With a learned potential, in random cells that it relaxed and DFT didn't, we obtain for CrFe2Co2B5 (P21/m, no. 11) (pair: Co Fe) an ordering energy from a machine-learned potential of 11 meV atom⁻¹.